## yttrium chromium antimonide (Y6CrSb2) (P-62m)
r²SCAN+rVV10 results
unscreened plasma frequency: 1.95 eV
r.m.s. Fermi speed: 2.79 ×10⁵ m/s
λ × ρ0: 38.4 ×10⁻¹⁶ Ω m²
plasma frequency along the direction where it is lowest: 1.56 eV
largest intraband plasma frequency: 2.55 eV
resistivity scaling figure of merit ρλ for the best axis: 20.6 ×10⁻¹⁶ Ω m²

## SrRuIrP2 (I-4m2)
DFT (r2SCAN) results
unscreened plasma frequency: 3.57 eV
r.m.s. Fermi speed: 5.55 ×10⁵ m/s
λ × ρ0: 23.0 ×10⁻¹⁶ Ω m²
plasma frequency along the direction where it is lowest: 2.12 eV
largest intraband plasma frequency: 4.11 eV
resistivity scaling figure of merit ρλ for the best axis: 17.9 ×10⁻¹⁶ Ω m²

## niobium tin carbide MAX phase
DFT (r2SCAN) results
unscreened plasma frequency: 5.42 eV
r.m.s. Fermi speed: 6.66 ×10⁵ m/s
λ × ρ0: 11.8 ×10⁻¹⁶ Ω m²
plasma frequency along the direction where it is lowest: 3.82 eV
largest intraband plasma frequency: 6.06 eV
resistivity scaling figure of merit ρλ for the best axis: 9.71 ×10⁻¹⁶ Ω m²

## palladium gallium germanide (Pd8GaGe2) (C2/m)
DFT (r2SCAN) results
unscreened plasma frequency: 4.74 eV
r.m.s. Fermi speed: 5.70 ×10⁵ m/s
λ × ρ0: 13.1 ×10⁻¹⁶ Ω m²
plasma frequency along the direction where it is lowest: 4.13 eV
largest intraband plasma frequency: 5.26 eV
resistivity scaling figure of merit ρλ for the best axis: 11.2 ×10⁻¹⁶ Ω m²